Computed values

FeVO(PO4) (space group P-1) by r2SCAN+U → cell volume V 181.1 Å³, number of atoms in the cell 16
Cu₃Sc₃SiSe₈ (space group P4̄) by DFT-r2SCAN → cell volume V 370.0 Å³, number of atoms in the cell 15
LuFeO₃ orthoferrite by B3LYP → cell volume V (Z = 4) 225.0 Å³, volume per atom 11.25 Å³
In8As7Sb (space group P-4m2) by DFT-PBEsol → cell volume V (16 atoms) 463.5 Å³
B1 YSb by DFT-r2SCAN → cell volume V 239.4 Å³, number of formula units Z 4
AgSi₂As₃ (space group Cc) by B3LYP → cell volume V (24 atoms) 560.5 Å³
Sr₂CuAu₄Sn₃ (space group P4̄m2) by DFT-r2SCAN → cell volume V 238.7 Å³, number of formula units Z 1
ZrO₂ (space group P4₂/nmc) by DFT-PBE → cell volume V (Z = 2) 69.30 Å³
WCrSn (space group P4/nmm) by DFT-r2SCAN → cell volume V 111.9 Å³, number of atoms in the cell 6
TiAu₂ (space group I4/mmm) by r2SCAN+rVV10 → cell volume V 99.86 Å³, number of atoms in the cell 6, volume per atom 16.64 Å³
double perovskite Cs2NaScCl6 (space group Fm-3m) by DFT-r2SCAN → cell volume V (Z = 4) 1163 Å³
Yb4Ni2C5 (space group Pmm2) by DFT-r2SCAN → cell volume V 151.5 Å³, number of formula units Z 1, volume per atom 13.77 Å³
tetragonal SrHfO₃ by DFT-r2SCAN → cell volume V 273.6 Å³, number of atoms in the cell 20
Ca₃ScHf₂P₆ (space group C2/m) by DFT-r2SCAN → cell volume V (Z = 2) 507.1 Å³, volume per atom 21.13 Å³
K₂GeSe₃ (space group P1̄) by r2SCAN+rVV10 → cell volume V (12 atoms) 369.0 Å³
CrGeO₄ (space group I4₁md) by DFT-r2SCAN → cell volume V 224.6 Å³, number of formula units Z 4, volume per atom 9.360 Å³